KCuCrF6 (space group I-4m2)
functional: r2SCAN meta-GGA
total magnetic moment: 0.00 μB per formula unit

double perovskite Sr2CuWO6
functional: r2SCAN meta-GGA
total magnetic moment: 0.00 μB per formula unit

CoNb2O6 (space group Pbcn)
functional: r2SCAN+rVV10
total magnetic moment: 3.00 μB per formula unit

Cs2CuMnCl6 (space group I4/mmm)
functional: LDA+U
total magnetic moment: 4.0 μB per formula unit

Tl2HgO2 (space group C222_1)
functional: r2SCAN+rVV10
total magnetic moment: 0.00 μB per formula unit

HfNbTiO6 (space group Imm2)
functional: DFT (PBEsol)
total magnetic moment: 0.16 μB per formula unit

CoGeO3 (space group Cmcm)
functional: vdW-DF-cx
remark: not the ground state
total magnetic moment: 3.0 μB per formula unit

Mn3Pd6Bi (space group P21/m)
functional: r2SCAN meta-GGA
total magnetic moment: 0.00 μB per formula unit